Calculated properties

Within DFT-r2SCAN, the (110) surface of MnCo4 [I4/m] (11.6 Å film) is found to have a γ_surf of 2.5 J m⁻². A (10-17)-oriented surface of Cl3RbSr [R-3, #148] was studied in r2SCAN+rVV10 (remark: perhaps lowered by a distortion), where its γ_surf equals 0.2 J m⁻². The (40-1) surface of SbTeSe [C2/m] was studied in r2SCAN+rVV10, where its γ_surf equals 0.3 J m⁻². Within r2SCAN+rVV10, a (100)-oriented surface of AsGeSe [C2/m, #12] is found to have a γ_surf of 0.2 J m⁻². Within DFT-r2SCAN, a (112)-oriented surface of ordered ZnTe0.125Se0.875 [P-4m2, #115] is found to have a γ_surf of 0.7 J m⁻². A (101)-oriented surface of orthorhombic perovskite NbO3Sr was studied in DFT-r2SCAN, where its γ_surf equals 1.3 J m⁻². A (110)-oriented surface of Hf2Nb2Zn [I4/mmm, #139] (9.4 Å thin film) was studied in PET-OMAD-S (machine-learned potential), where its γ_surf equals 1.8 J m⁻². Within DFT-r2SCAN, the (100) surface of FeRh2Co [I-4m2] (3.6 Å film) (remark: doubtful: it includes the strain energy of another functional's geometry) is found to have a γ_surf of 2.2 J m⁻². Within DFT-r2SCAN, a (110)-oriented surface of O2W [Fm-3m, #225] (3.5 Å thin film) is found to have a γ_surf of 1.0 J m⁻². A (10-1)-oriented surface of LaO4Sb [P2_1/c, #14] was studied in r2SCAN+rVV10, where its γ_surf equals 0.8 J m⁻². Within DFT-r2SCAN, the (1-20) surface of Li6Nb2O7 [P-1] (ending in Li over Li4Nb2O7) is found to have a γ_surf of 0.9 J m⁻². Within DFT-r2SCAN, a (110)-oriented surface of BeHgS2 [I-42d, #122] (S-terminated, with HgBe beneath) is found to have a γ_surf of 0.4 J m⁻². Within DFT-r2SCAN, the (101) surface of BaSrScGaSnO3 [P4/nmm] is found to have a γ_surf of 0.7 J m⁻². Within r2SCAN+SOC, a (110)-oriented surface of Au2Mg3Pt [P4/mmm, #123] (11.2 Å thin film) (remark: doubtful: it includes the strain energy of another functional's geometry) is found to have a γ_surf of 1.1 J m⁻². Within DFT-r2SCAN, a (110)-oriented surface of B3Li3O12Te2 [Ia-3d, #230] (remark: may be polar) is found to have a γ_surf of 1.1 J m⁻². The (10-10) surface of Sc2S3 [R-3c] (3.7 Å film) was studied in DFT-PBEsol, where its γ_surf equals 0.5 J m⁻². Within DFT-r2SCAN, a (210)-oriented surface of HgO8Pb2U [Pmmm, #47] is found to have a γ_surf of 0.8 J m⁻². Within r2SCAN+rVV10, a (10-1)-oriented surface of Bi2Sc3Te [C2/m, #12] (Bi2Sc3Te-terminated, with Bi2Sc3Te beneath) is found to have a γ_surf of 0.6 J m⁻². Within r2SCAN+D4, a (100)-oriented surface of Cl2Fr4O [I4/mmm, #139] (8.7 Å thin film) is found to have a γ_surf of 0.2 J m⁻². Within optPBE-vdW, a (100)-oriented surface of CeCoGe3 [I4mm, #107] (4.3 Å thin film) (remark: doubtful: it includes the strain energy of another functional's geometry) is found to have a γ_surf of 1.0 J m⁻². The (100) surface of Zr6Ni16Ge7 [Fm-3m] (no spin) was studied in DFT-r2SCAN, where its γ_surf equals 2.2 J m⁻². A (100)-oriented surface of ordered AlP0.4Sb0.6 [Imm2, #44] (8.3 Å thin film) was studied in MACE-MPA-0 (machine-learned potential), where its γ_surf equals 0.5 J m⁻². A (211)-oriented surface of Hf2MnSi2 [P4/mbm, #127] was studied in DFT-r2SCAN, where its γ_surf equals 2.0 J m⁻². Within r2SCAN+rVV10, a (2-1-13)-oriented surface of Bi6EuGe5Te15 [P31m, #157] is found to have a γ_surf of 0.4 J m⁻².